Calculated properties

* La$_2$Ni$_5$Pt$_5$ (Pmmm, No. 47): r2SCAN heat of formation -0.66 eV/atom